Computed values

Mg2PdF8 [C2/m] (at 600 K) was studied in r2SCAN meta-GGA, where its median MFP of heat-carrying phonons equals 10 nm, its median velocity of the phonons responsible for heat conduction equals 2.7 km/s and its median heat-carrier lifetime equals 3.4 ps. Within r2SCAN meta-GGA, Al2P2Sr [P6_3/mmc, No. 194] (at 600 K) is found to have a median MFP of heat-carrying phonons of 25 nm, a median velocity of the phonons responsible for heat conduction of 3.2 km/s and a median heat-carrier lifetime of 7.7 ps. Within r2SCAN meta-GGA, CaCu3O4 [Cmmm, No. 65] (at 300 K) is found to have a median MFP of heat-carrying phonons of 11 nm, a median velocity of the phonons responsible for heat conduction of 3.8 km/s and a median heat-carrier lifetime of 2.7 ps. GeRuTe [P2_1/c, No. 14] (at 600 K) was studied in r2SCAN meta-GGA, where its median MFP of heat-carrying phonons equals 28 nm, its median velocity of the phonons responsible for heat conduction equals 2.7 km/s and its median heat-carrier lifetime equals 9.3 ps.